Simulation summary

Na2TlLaBr6 (space group R3, No. 146)
functional: r2SCAN+rVV10
electron density of states mass: 42 m_e
effective density of conduction states at 300 K: 6.9e+21 per cm³
distance to the next conduction band: 0.02 eV
hole mass: 4.1 m_e
hole density of states mass: 6.4 m_e
effective density of valence states at 300 K: 4e+20 per cm³

SrCaVF6 (space group P-31c, No. 163), at a temperature of 300 K
functional: r2SCAN+U
lattice thermal conductivity: 2.8 W/(m K)
isotopically pure lattice thermal conductivity: 2.8 W/(m K)
lattice thermal conductivity in 100 nm grains: 2.2 W/(m K)
lattice thermal diffusivity: 1.2 mm²/s
isochoric heat capacity: 2.29 MJ/(m³ K)
heat capacity weighted anharmonic linewidth percent of frequency: 3.2

CaLaCo2 (space group Amm2, No. 38)
functional: r2SCAN
mean Bader basin volume (Ca): 15.6 Å³
mean Bader basin volume (La): 27.0 Å³
mean Bader basin volume (Co): 25.6 Å³

InGaAl3Sb5 (space group R3m, No. 160)
functional: PBEsol
lowest optical phonon at the zone centre (negative if imaginary): 29.52 cm⁻¹

MgGa2Te3Se (space group P1)
functional: SevenNet-l3i5 (machine-learned potential)
shear modulus (Hill average): 14.41 GPa
Young's modulus (Hill average): 36.74 GPa
Poisson's ratio (Hill average): 0.275
longitudinal speed of sound in a polycrystal: 3.157 km/s
transverse speed of sound in a polycrystal: 1.758 km/s
elastic Debye temperature: 183.9 K

Rb4Zn7As7 (space group Cmcm, No. 63)
functional: r2SCAN+rVV10
absorption of a small sphere in water (400 to 700 nm): 4.9 μm²/μm³
absorption of a small sphere in water (700 to 1350 nm): 4.4 μm²/μm³

HfOS (space group P2_13, No. 198), S vacancy
functional: r2SCAN with HSE06 band edges
remark: further charges may be stable
unpaired electrons (charge +2): 0.00
unpaired electrons (charge +1): 1
unpaired electrons (charge 0): 0.00

YSc2Cu9 (space group R-3m)
functional: r2SCAN
volume: 14.6 Å³/atom

InSnIBr4 (space group C2/m, No. 12)
functional: r2SCAN+rVV10
energy above hull: 92 meV/atom
cohesive energy: 2.71 eV/atom
density: 4.03 g/cm³
formation energy with spin-orbit coupling: -0.771 eV/atom

TiW (001) surface (space group Pmmn, No. 59), terminated by 2 Ti, with TiW beneath
functional: r2SCAN
tensile surface stress averaged over directions: 1.7 N/m

Nb3W4Cr (space group P4/mmm, No. 123)
functional: r2SCAN
permittivity at 633 nm (ε1): -4.2
permittivity at 633 nm (ε2): 28

MgMoF5 (space group P2_1/c, No. 14)
functional: r2SCAN+U
quadrupole coupling size (Mo): 4.48 MHz
highest NQR line (Mo): 1.33 MHz

AgTaO3/PbSn0.75Ti0.25O3 on PrScO3(001)
functional: a dielectric-dependent hybrid + SOC
hole barrier from the first layer into the second: 0.044 eV
calculated first layer's gap: 3.173 eV
calculated second layer's gap: 3.453 eV

Li3TbBi2 (space group P-3m1, No. 164), electrons as charge carriers
functional: HSE06
highest power factor over relaxation time (with a coefficient of at least 100 microvolt per K, 300 K): 11 ×10¹⁰ W/(m K² s)
highest power factor over relaxation time (with a coefficient of at least 100 microvolt per K, 600 K): 43 ×10¹⁰ W/(m K² s)

AgAu2PSe4 (space group I222, No. 23), under 1.5 GPa
functional: PBEsol+D3(BJ)
calculated smallest direct gap: 0.788 eV

Cu3CrSe4 (space group I-42m)
functional: r2SCAN
magnetisation: 0.072 T
spin polarisation at Fermi level: 73 %